First-principles data

| Compound | Space group | Case | Theory | Remark | Result |
|---|---|---|---|---|---|
| LaRhGe | I4_1md | - | DFT-PBEsol | doubtful | electron-phonon resistivity at 300 K 226.2 μΩ cm |
| Li4SrSi2S2 | P-3m1 | neutral S vacancy | DFT-r2SCAN | - | change in net magnetic moment per vacancy 0.00 μ_B |